{"compound": "Pt6CuSn", "space_group": "P4/mmm, #123", "method": "r2SCAN meta-GGA", "absorptive part of the interband relative permittivity at 0.5 eV": 78, "absorptive part of the interband relative permittivity at 0.75 eV": 44, "absorptive part of the interband relative permittivity at 1 eV": 39, "absorptive part of the interband relative permittivity at 1.25 eV": 29, "absorptive part of the interband relative permittivity at 1.5 eV": 27, "absorptive part of the interband relative permittivity at 2 eV": 32}
{"compound": "TaMnCoIr", "space_group": "Pmmm", "method": "r2SCAN meta-GGA", "absorptive part of the interband relative permittivity at 0.5 eV": 18, "absorptive part of the interband relative permittivity at 0.75 eV": 16, "absorptive part of the interband relative permittivity at 1 eV": 20, "absorptive part of the interband relative permittivity at 1.25 eV": 24, "absorptive part of the interband relative permittivity at 1.5 eV": 21, "absorptive part of the interband relative permittivity at 2 eV": 20}
{"compound": "ordered In1.5Ga3.5Sn", "space_group": "P2/m, #10", "method": "r2SCAN meta-GGA", "absorptive part of the interband relative permittivity at 3 eV": 8.8, "absorptive part of the interband relative permittivity at 5 eV": 2.1}
{"compound": "CaPd2AsP", "space_group": "I4mm, #107", "method": "r2SCAN meta-GGA", "absorptive part of the interband relative permittivity at 3 eV": 10, "absorptive part of the interband relative permittivity at 5 eV": 6.5}
{"compound": "Sc5Mg4Pt4", "space_group": "I4/m, #87", "method": "r2SCAN meta-GGA", "absorptive part of the interband relative permittivity at 3 eV": 9.1, "absorptive part of the interband relative permittivity at 5 eV": 7.9}
{"compound": "Zr2CuAl8", "space_group": "P4/mmm, #123", "method": "r2SCAN meta-GGA", "absorptive part of the interband relative permittivity at 0.5 eV": 108, "absorptive part of the interband relative permittivity at 0.75 eV": 57, "absorptive part of the interband relative permittivity at 1 eV": 45, "absorptive part of the interband relative permittivity at 1.25 eV": 26, "absorptive part of the interband relative permittivity at 1.5 eV": 23, "absorptive part of the interband relative permittivity at 2 eV": 18}
{"compound": "TaNiTe2", "space_group": "Pmna, #53", "method": "r2SCAN+rVV10", "absorptive part of the interband relative permittivity at 0.5 eV": 21, "absorptive part of the interband relative permittivity at 0.75 eV": 10, "absorptive part of the interband relative permittivity at 1 eV": 8.8, "absorptive part of the interband relative permittivity at 1.25 eV": 12, "absorptive part of the interband relative permittivity at 1.5 eV": 12, "absorptive part of the interband relative permittivity at 2 eV": 13}
{"compound": "LaSnBi", "space_group": "Cmcm, #63", "method": "r2SCAN+rVV10", "absorptive part of the interband relative permittivity at 3 eV": 15, "absorptive part of the interband relative permittivity at 5 eV": 8.8}
{"compound": "BaZnIn3", "space_group": "I-4m2", "method": "r2SCAN meta-GGA", "absorptive part of the interband relative permittivity at 3 eV": 14, "absorptive part of the interband relative permittivity at 5 eV": 4.3}
{"compound": "YMg14Ni", "space_group": "Amm2, #38", "method": "r2SCAN meta-GGA", "absorptive part of the interband relative permittivity at 0.5 eV": 148, "absorptive part of the interband relative permittivity at 0.75 eV": 96, "absorptive part of the interband relative permittivity at 1 eV": 73, "absorptive part of the interband relative permittivity at 1.25 eV": 45, "absorptive part of the interband relative permittivity at 1.5 eV": 31, "absorptive part of the interband relative permittivity at 2 eV": 15}
{"compound": "Ni6SiAs", "space_group": "P4/mmm", "method": "r2SCAN meta-GGA", "absorptive part of the interband relative permittivity at 3 eV": 9.7, "absorptive part of the interband relative permittivity at 5 eV": 9.6}
{"compound": "Zr6PTe2", "space_group": "P-62m, #189", "method": "r2SCAN meta-GGA", "absorptive part of the interband relative permittivity at 0.5 eV": 65, "absorptive part of the interband relative permittivity at 0.75 eV": 34, "absorptive part of the interband relative permittivity at 1 eV": 26, "absorptive part of the interband relative permittivity at 1.25 eV": 28, "absorptive part of the interband relative permittivity at 1.5 eV": 34, "absorptive part of the interband relative permittivity at 2 eV": 30}
{"compound": "Ba2ZnGa3Sn4", "space_group": "P-4m2, #115", "method": "r2SCAN meta-GGA", "absorptive part of the interband relative permittivity at 3 eV": 18, "absorptive part of the interband relative permittivity at 5 eV": 5.1}
{"compound": "SrMg2Ag4", "space_group": "I4/mmm, #139", "method": "r2SCAN meta-GGA", "absorptive part of the interband relative permittivity at 3 eV": 4.9, "absorptive part of the interband relative permittivity at 5 eV": 3.6}
{"compound": "RhAl8", "space_group": "I4/mmm, #139", "method": "r2SCAN meta-GGA", "absorptive part of the interband relative permittivity at 0.5 eV": 189, "absorptive part of the interband relative permittivity at 0.75 eV": 89, "absorptive part of the interband relative permittivity at 1 eV": 50, "absorptive part of the interband relative permittivity at 1.25 eV": 35, "absorptive part of the interband relative permittivity at 1.5 eV": 34, "absorptive part of the interband relative permittivity at 2 eV": 28}
{"compound": "Tb4Co3Ga16", "space_group": "P4/mmm, #123", "method": "r2SCAN meta-GGA", "absorptive part of the interband relative permittivity at 3 eV": 24, "absorptive part of the interband relative permittivity at 5 eV": 8.7}